DFT results

Formula, Symmetry, Theory, Result
Tl3Cu2O4, C2/c, r2SCAN+U, energy above the convex hull 73 meV atom⁻¹; calculated density 8.57 g/cm³; energy of formation including the spin-orbit interaction -0.671 eV atom⁻¹
Li4Fe3V3Sb2O16, P1, r2SCAN+U, energy above the convex hull 23 meV atom⁻¹; calculated density 4.82 g/cm³; energy of formation including the spin-orbit interaction -2.089 eV atom⁻¹
Hg2BrCl, I4mm, r2SCAN+rVV10, energy above the convex hull 3 meV atom⁻¹; cohesion energy 1.68 eV atom⁻¹; calculated density 7.55 g/cm³; energy of formation including the spin-orbit interaction -0.603 eV atom⁻¹
YMnInS3, Cmcm, r2SCAN, energy above the convex hull 96 meV atom⁻¹; cohesion energy 4.50 eV atom⁻¹; calculated density 3.97 g/cm³
C20H28Cd3N2O20, P-1, r2SCAN+rVV10, energy above the convex hull 108 meV atom⁻¹; cohesion energy 4.71 eV atom⁻¹; calculated density 2.38 g/cm³
C8H10N4O2, P-1, r2SCAN+rVV10, energy above the convex hull 390 meV atom⁻¹; cohesion energy 4.61 eV atom⁻¹; calculated density 1.53 g/cm³
HgBeTe2, Pmc21, r2SCAN+rVV10, energy above the convex hull 36 meV atom⁻¹; cohesion energy 2.68 eV atom⁻¹; calculated density 6.92 g/cm³; energy of formation including the spin-orbit interaction -0.279 eV atom⁻¹
SrCa3Ag, P21/m, r2SCAN, energy above the convex hull 53 meV atom⁻¹; cohesion energy 2.27 eV atom⁻¹; calculated density 2.66 g/cm³